Computed values

We ran r2SCAN+rVV10 on a tetragonal Ag2ZnSnS4(001)/cubic ZrOS(100) junction and found that its work of separation is 1.36 J/m², its shortest distance across is 2.48 Å and its interface dipole is 0.26 eV.